When electrons in B1 magnesium sulfide is calculated with HSE06 + SOC, the Seebeck coefficient S at T = 600 K and doping concentration 1e+18 cm⁻³ is -543 μV/K, the Seebeck coefficient S at T = 600 K and doping concentration 1e+19 cm⁻³ is -346 μV/K, the Seebeck coefficient S at T = 600 K and doping concentration 1e+20 cm⁻³ is -163 μV/K and the Seebeck coefficient S at T = 600 K and doping concentration 1e+21 cm⁻³ is -48 μV/K.
When holes in monoclinic BaTa<sub>2</sub>N<sub>4</sub> in No. 9 is calculated with r2SCAN + SOC, the Seebeck coefficient S at T = 600 K and doping concentration 1e+18 cm⁻³ is 744 μV/K, the Seebeck coefficient S at T = 600 K and doping concentration 1e+19 cm⁻³ is 546 μV/K, the Seebeck coefficient S at T = 600 K and doping concentration 1e+20 cm⁻³ is 349 μV/K and the Seebeck coefficient S at T = 600 K and doping concentration 1e+21 cm⁻³ is 159 μV/K.
We ran r2SCAN + SOC on holes in tetragonal lanthanum oxybromide in No. 129 and found that its Seebeck coefficient S at T = 600 K and doping concentration 1e+18 cm⁻³ is 718 μV/K, its Seebeck coefficient S at T = 600 K and doping concentration 1e+19 cm⁻³ is 520 μV/K, its Seebeck coefficient S at T = 600 K and doping concentration 1e+20 cm⁻³ is 328 μV/K and its Seebeck coefficient S at T = 600 K and doping concentration 1e+21 cm⁻³ is 156 μV/K.
When holes in TiRhBi in F-43m is calculated with r2SCAN + SOC (remark: The undoped crystal's own electrons and holes change the coefficient by 10 μV/K or more up to 10¹⁹ per cm³ at 900 K, and the second set's often at heavier doping and lower temperature too. Those values hang on the gap, and on giving electrons and holes the same relaxation time), the Seebeck coefficient S at T = 600 K and doping concentration 1e+18 cm⁻³ is 680 μV/K, the Seebeck coefficient S at T = 600 K and doping concentration 1e+19 cm⁻³ is 491 μV/K, the Seebeck coefficient S at T = 600 K and doping concentration 1e+20 cm⁻³ is 298 μV/K and the Seebeck coefficient S at T = 600 K and doping concentration 1e+21 cm⁻³ is 137 μV/K.
We ran r2SCAN + SOC on electrons in LuBiO4 in P21/c and found that its Seebeck coefficient S at T = 600 K and doping concentration 1e+18 cm⁻³ is -454 μV/K, its Seebeck coefficient S at T = 600 K and doping concentration 1e+19 cm⁻³ is -262 μV/K and its Seebeck coefficient S at T = 600 K and doping concentration 1e+20 cm⁻³ is -103 μV/K.
We ran HSE06 + SOC on electrons in Al2O3 in Pna21 and found that its Seebeck coefficient S at T = 600 K and doping concentration 1e+18 cm⁻³ is -460 μV/K, its Seebeck coefficient S at T = 600 K and doping concentration 1e+19 cm⁻³ is -266 μV/K and its Seebeck coefficient S at T = 600 K and doping concentration 1e+20 cm⁻³ is -101 μV/K.
When electrons in trigonal Er<sub>2</sub>O<sub>2</sub>(CN<sub>2</sub>) in No. 164 is calculated with r2SCAN + SOC, the Seebeck coefficient S at T = 600 K and doping concentration 1e+18 cm⁻³ is -548 μV/K, the Seebeck coefficient S at T = 600 K and doping concentration 1e+19 cm⁻³ is -352 μV/K, the Seebeck coefficient S at T = 600 K and doping concentration 1e+20 cm⁻³ is -171 μV/K and the Seebeck coefficient S at T = 600 K and doping concentration 1e+21 cm⁻³ is -74 μV/K.
We ran r2SCAN + SOC on holes in trigonal BaCaCr<sub>2</sub>O<sub>8</sub> in No. 164 and found that its Seebeck coefficient S at T = 600 K and doping concentration 1e+18 cm⁻³ is 742 μV/K, its Seebeck coefficient S at T = 600 K and doping concentration 1e+19 cm⁻³ is 543 μV/K, its Seebeck coefficient S at T = 600 K and doping concentration 1e+20 cm⁻³ is 345 μV/K and its Seebeck coefficient S at T = 600 K and doping concentration 1e+21 cm⁻³ is 153 μV/K.
When holes in monoclinic Y<sub>2</sub>Mo<sub>4</sub>O<sub>15</sub> in No. 14 is calculated with r2SCAN + SOC (remark: The holes are so heavy that they may hop rather than move in bands, which the calculation assumes), the Seebeck coefficient S at T = 600 K and doping concentration 1e+18 cm⁻³ is 808 μV/K, the Seebeck coefficient S at T = 600 K and doping concentration 1e+19 cm⁻³ is 610 μV/K, the Seebeck coefficient S at T = 600 K and doping concentration 1e+20 cm⁻³ is 412 μV/K and the Seebeck coefficient S at T = 600 K and doping concentration 1e+21 cm⁻³ is 214 μV/K.
When holes in Sn3O4 in Pbam is calculated with HSE06 + SOC, the Seebeck coefficient S at T = 600 K and doping concentration 1e+18 cm⁻³ is 629 μV/K, the Seebeck coefficient S at T = 600 K and doping concentration 1e+19 cm⁻³ is 431 μV/K, the Seebeck coefficient S at T = 600 K and doping concentration 1e+20 cm⁻³ is 239 μV/K and the Seebeck coefficient S at T = 600 K and doping concentration 1e+21 cm⁻³ is 79 μV/K.
When holes in monoclinic bismuth titanate in No. 7 is calculated with HSE06 + SOC, the Seebeck coefficient S at T = 600 K and doping concentration 1e+18 cm⁻³ is 754 μV/K, the Seebeck coefficient S at T = 600 K and doping concentration 1e+19 cm⁻³ is 556 μV/K, the Seebeck coefficient S at T = 600 K and doping concentration 1e+20 cm⁻³ is 358 μV/K and the Seebeck coefficient S at T = 600 K and doping concentration 1e+21 cm⁻³ is 160 μV/K.
When holes in tetragonal Cu<sub>4</sub>SiP<sub>8</sub> in No. 88 is calculated with r2SCAN + SOC (remark: The undoped crystal's own electrons and holes change the coefficient by 10 μV/K or more up to 10¹⁸ per cm³ at 900 K, and the second set's often at heavier doping and lower temperature too. Those values hang on the gap, and on giving electrons and holes the same relaxation time. r2SCAN usually makes a gap too narrow. HSE06 gives these bands a gap of 1.91 eV), the Seebeck coefficient S at T = 600 K and doping concentration 1e+18 cm⁻³ is 714 μV/K, the Seebeck coefficient S at T = 600 K and doping concentration 1e+19 cm⁻³ is 516 μV/K, the Seebeck coefficient S at T = 600 K and doping concentration 1e+20 cm⁻³ is 318 μV/K and the Seebeck coefficient S at T = 600 K and doping concentration 1e+21 cm⁻³ is 129 μV/K.
We ran r2SCAN + SOC on holes in keutschite (AgCu<sub>2</sub>AsS<sub>4</sub>) (remark: The undoped crystal's own electrons and holes change the coefficient by 10 μV/K or more up to 10¹⁹ per cm³ at 600 K and up to 10²⁰ at 900 K, and the second set's often at heavier doping and lower temperature too. Those values hang on the gap, and on giving electrons and holes the same relaxation time. r2SCAN usually makes a gap too narrow. HSE06 gives these bands a gap of 1.21 eV) and found that its Seebeck coefficient S at T = 600 K and doping concentration 1e+18 cm⁻³ is 191 μV/K, its Seebeck coefficient S at T = 600 K and doping concentration 1e+19 cm⁻³ is 455 μV/K, its Seebeck coefficient S at T = 600 K and doping concentration 1e+20 cm⁻³ is 284 μV/K and its Seebeck coefficient S at T = 600 K and doping concentration 1e+21 cm⁻³ is 134 μV/K.
We ran HSE06 + SOC on electrons in gamma-molybdenum monocarbide and found that its Seebeck coefficient S at T = 600 K and doping concentration 1e+18 cm⁻³ is 13 μV/K, its Seebeck coefficient S at T = 600 K and doping concentration 1e+19 cm⁻³ is 13 μV/K, its Seebeck coefficient S at T = 600 K and doping concentration 1e+20 cm⁻³ is 13 μV/K and its Seebeck coefficient S at T = 600 K and doping concentration 1e+21 cm⁻³ is 12 μV/K.
When electrons in monoclinic Ca<sub>3</sub>Ga<sub>2</sub>P<sub>4</sub> in No. 15 is calculated with HSE06 + SOC, the Seebeck coefficient S at T = 600 K and doping concentration 1e+18 cm⁻³ is -678 μV/K, the Seebeck coefficient S at T = 600 K and doping concentration 1e+19 cm⁻³ is -481 μV/K, the Seebeck coefficient S at T = 600 K and doping concentration 1e+20 cm⁻³ is -296 μV/K and the Seebeck coefficient S at T = 600 K and doping concentration 1e+21 cm⁻³ is -140 μV/K.
We ran HSE06 + SOC on holes in monoclinic Cu<sub>2</sub>ZnSiTe<sub>2</sub>S<sub>2</sub> in No. 5 and found that its Seebeck coefficient S at T = 600 K and doping concentration 1e+18 cm⁻³ is 621 μV/K, its Seebeck coefficient S at T = 600 K and doping concentration 1e+19 cm⁻³ is 426 μV/K, its Seebeck coefficient S at T = 600 K and doping concentration 1e+20 cm⁻³ is 253 μV/K and its Seebeck coefficient S at T = 600 K and doping concentration 1e+21 cm⁻³ is 127 μV/K.
When holes in stillwellite-type barium borophosphate is calculated with HSE06 + SOC, the Seebeck coefficient S at T = 600 K and doping concentration 1e+18 cm⁻³ is 695 μV/K, the Seebeck coefficient S at T = 600 K and doping concentration 1e+19 cm⁻³ is 497 μV/K, the Seebeck coefficient S at T = 600 K and doping concentration 1e+20 cm⁻³ is 300 μV/K and the Seebeck coefficient S at T = 600 K and doping concentration 1e+21 cm⁻³ is 108 μV/K.
We ran HSE06 + SOC on electrons in triclinic WSb<sub>2</sub>O<sub>6</sub> in No. 2 and found that its Seebeck coefficient S at T = 600 K and doping concentration 1e+18 cm⁻³ is -585 μV/K, its Seebeck coefficient S at T = 600 K and doping concentration 1e+19 cm⁻³ is -387 μV/K, its Seebeck coefficient S at T = 600 K and doping concentration 1e+20 cm⁻³ is -189 μV/K and its Seebeck coefficient S at T = 600 K and doping concentration 1e+21 cm⁻³ is -31 μV/K.
We ran r2SCAN + SOC on electrons in La3BiO7 in Cmcm and found that its Seebeck coefficient S at T = 600 K and doping concentration 1e+18 cm⁻³ is -565 μV/K, its Seebeck coefficient S at T = 600 K and doping concentration 1e+19 cm⁻³ is -368 μV/K, its Seebeck coefficient S at T = 600 K and doping concentration 1e+20 cm⁻³ is -183 μV/K and its Seebeck coefficient S at T = 600 K and doping concentration 1e+21 cm⁻³ is -57 μV/K.
When electrons in pyrite-type magnesium ditelluride in No. 205 is calculated with r2SCAN + SOC (remark: The undoped crystal's own electrons and holes change the coefficient by 10 μV/K or more up to 10¹⁸ per cm³ at 900 K, and the second set's often at heavier doping and lower temperature too. Those values hang on the gap, and on giving electrons and holes the same relaxation time. r2SCAN usually makes a gap too narrow. HSE06 gives these bands a gap of 1.73 eV), the Seebeck coefficient S at T = 600 K and doping concentration 1e+18 cm⁻³ is -555 μV/K, the Seebeck coefficient S at T = 600 K and doping concentration 1e+19 cm⁻³ is -362 μV/K, the Seebeck coefficient S at T = 600 K and doping concentration 1e+20 cm⁻³ is -200 μV/K and the Seebeck coefficient S at T = 600 K and doping concentration 1e+21 cm⁻³ is -116 μV/K.
We ran HSE06 + SOC on holes in orthorhombic silver tetrafluoroborate in No. 62 (remark: The holes are so heavy that they may hop rather than move in bands, which the calculation assumes) and found that its Seebeck coefficient S at T = 600 K and doping concentration 1e+18 cm⁻³ is 880 μV/K, its Seebeck coefficient S at T = 600 K and doping concentration 1e+19 cm⁻³ is 682 μV/K, its Seebeck coefficient S at T = 600 K and doping concentration 1e+20 cm⁻³ is 484 μV/K and its Seebeck coefficient S at T = 600 K and doping concentration 1e+21 cm⁻³ is 284 μV/K.
We ran HSE06 + SOC on electrons in beta-bismuth triborate (remark: The electrons are so heavy that they may hop rather than move in bands, which the calculation assumes) and found that its Seebeck coefficient S at T = 600 K and doping concentration 1e+18 cm⁻³ is -780 μV/K, its Seebeck coefficient S at T = 600 K and doping concentration 1e+19 cm⁻³ is -582 μV/K, its Seebeck coefficient S at T = 600 K and doping concentration 1e+20 cm⁻³ is -383 μV/K and its Seebeck coefficient S at T = 600 K and doping concentration 1e+21 cm⁻³ is -178 μV/K.
We ran r2SCAN + SOC on holes in trigonal NaCaAlF<sub>6</sub> in No. 150 (remark: The holes are so heavy that they may hop rather than move in bands, which the calculation assumes) and found that its Seebeck coefficient S at T = 600 K and doping concentration 1e+18 cm⁻³ is 897 μV/K, its Seebeck coefficient S at T = 600 K and doping concentration 1e+19 cm⁻³ is 699 μV/K, its Seebeck coefficient S at T = 600 K and doping concentration 1e+20 cm⁻³ is 501 μV/K and its Seebeck coefficient S at T = 600 K and doping concentration 1e+21 cm⁻³ is 303 μV/K.
We ran r2SCAN + SOC on holes in cubic magnesium nitrate in No. 205 (remark: The holes are so heavy that they may hop rather than move in bands, which the calculation assumes) and found that its Seebeck coefficient S at T = 600 K and doping concentration 1e+18 cm⁻³ is 955 μV/K, its Seebeck coefficient S at T = 600 K and doping concentration 1e+19 cm⁻³ is 756 μV/K, its Seebeck coefficient S at T = 600 K and doping concentration 1e+20 cm⁻³ is 558 μV/K and its Seebeck coefficient S at T = 600 K and doping concentration 1e+21 cm⁻³ is 359 μV/K.
We ran HSE06 + SOC on electrons in monoclinic TeSe<sub>2</sub> in No. 4 and found that its Seebeck coefficient S at T = 600 K and doping concentration 1e+18 cm⁻³ is -618 μV/K, its Seebeck coefficient S at T = 600 K and doping concentration 1e+19 cm⁻³ is -421 μV/K, its Seebeck coefficient S at T = 600 K and doping concentration 1e+20 cm⁻³ is -235 μV/K and its Seebeck coefficient S at T = 600 K and doping concentration 1e+21 cm⁻³ is -85 μV/K.
We ran r2SCAN + SOC on electrons in FeB-type HfSi in Pnma (remark: The undoped crystal's own electrons and holes change the coefficient by 10 μV/K or more up to 10²¹ per cm³ at 300 K, up to 10²¹ at 600 K and up to 10²¹ at 900 K, and the second set's often at heavier doping and lower temperature too. Those values hang on the overlap, and on giving electrons and holes the same relaxation time. HSE06 gives these bands no gap) and found that its Seebeck coefficient S at T = 600 K and doping concentration 1e+18 cm⁻³ is -27 μV/K, its Seebeck coefficient S at T = 600 K and doping concentration 1e+19 cm⁻³ is -28 μV/K, its Seebeck coefficient S at T = 600 K and doping concentration 1e+20 cm⁻³ is -29 μV/K and its Seebeck coefficient S at T = 600 K and doping concentration 1e+21 cm⁻³ is -37 μV/K.
When holes in rhombohedral Ag<sub>3</sub>VSe<sub>3</sub>S in No. 160 is calculated with r2SCAN + SOC (remark: The undoped crystal's own electrons and holes change the coefficient by 10 μV/K or more up to 10¹⁸ per cm³ at 600 K and up to 10¹⁹ at 900 K, and the second set's often at heavier doping and lower temperature too. Those values hang on the gap, and on giving electrons and holes the same relaxation time. r2SCAN usually makes a gap too narrow. HSE06 gives these bands a gap of 1.53 eV), the Seebeck coefficient S at T = 600 K and doping concentration 1e+18 cm⁻³ is 626 μV/K, the Seebeck coefficient S at T = 600 K and doping concentration 1e+19 cm⁻³ is 460 μV/K, the Seebeck coefficient S at T = 600 K and doping concentration 1e+20 cm⁻³ is 274 μV/K and the Seebeck coefficient S at T = 600 K and doping concentration 1e+21 cm⁻³ is 113 μV/K.
We ran HSE06 + SOC on holes in BaSi(AsO4)2 in C2/m and found that its Seebeck coefficient S at T = 600 K and doping concentration 1e+18 cm⁻³ is 762 μV/K, its Seebeck coefficient S at T = 600 K and doping concentration 1e+19 cm⁻³ is 563 μV/K, its Seebeck coefficient S at T = 600 K and doping concentration 1e+20 cm⁻³ is 365 μV/K and its Seebeck coefficient S at T = 600 K and doping concentration 1e+21 cm⁻³ is 168 μV/K.
We ran r2SCAN + SOC on electrons in tetragonal strontium hydride iodide in No. 129 and found that its Seebeck coefficient S at T = 600 K and doping concentration 1e+18 cm⁻³ is -589 μV/K, its Seebeck coefficient S at T = 600 K and doping concentration 1e+19 cm⁻³ is -392 μV/K, its Seebeck coefficient S at T = 600 K and doping concentration 1e+20 cm⁻³ is -206 μV/K and its Seebeck coefficient S at T = 600 K and doping concentration 1e+21 cm⁻³ is -81 μV/K.
We ran HSE06 + SOC on electrons in β-strontium disilicide in No. 141 and found that its Seebeck coefficient S at T = 600 K and doping concentration 1e+18 cm⁻³ is -3 μV/K, its Seebeck coefficient S at T = 600 K and doping concentration 1e+19 cm⁻³ is -3 μV/K, its Seebeck coefficient S at T = 600 K and doping concentration 1e+20 cm⁻³ is -3 μV/K and its Seebeck coefficient S at T = 600 K and doping concentration 1e+21 cm⁻³ is -3 μV/K.
We ran HSE06 + SOC on holes in LaGaO3 in I4/mcm and found that its Seebeck coefficient S at T = 600 K and doping concentration 1e+18 cm⁻³ is 786 μV/K, its Seebeck coefficient S at T = 600 K and doping concentration 1e+19 cm⁻³ is 589 μV/K, its Seebeck coefficient S at T = 600 K and doping concentration 1e+20 cm⁻³ is 398 μV/K and its Seebeck coefficient S at T = 600 K and doping concentration 1e+21 cm⁻³ is 237 μV/K.
When holes in cubic MgCd<sub>3</sub>Te<sub>4</sub> in No. 215 is calculated with HSE06 + SOC, the Seebeck coefficient S at T = 600 K and doping concentration 1e+18 cm⁻³ is 580 μV/K, the Seebeck coefficient S at T = 600 K and doping concentration 1e+19 cm⁻³ is 383 μV/K, the Seebeck coefficient S at T = 600 K and doping concentration 1e+20 cm⁻³ is 196 μV/K and the Seebeck coefficient S at T = 600 K and doping concentration 1e+21 cm⁻³ is 69 μV/K.